Q: What does r²SCAN+rVV10 give for Pm-3m TiRu(110) on Pnma CaTiO3(001), fit 2 (remark: this method failed a lab check: work of separation)?
A: The interfacial work of separation is 2.43 J m⁻².

Q: What does r²SCAN+rVV10 give for hexagonal BeO (10-10) on an orthorhombic BaCu2Se2 (100) substrate?
A: The interfacial work of separation is 0.757 J m⁻², the shortest nearest-neighbour distance across the interface is 2.28 angstrom and the interface dipole is 1.11 eV.

Q: What does r²SCAN+rVV10 give for tetragonal Ta2Si (112) on a zinc-blende ZnTe (111)B substrate, lattice match 2 (remark: this method failed a lab check: work of separation)?
A: The interfacial work of separation is 1.93 J m⁻².

Task: estimate the r²SCAN+rVV10 result for P63/mmc Re(0001) on P21/m HfSe3(001) (remark: this method failed a lab check: work of separation).
Answer: interfacial work of separation 1.64 J m⁻²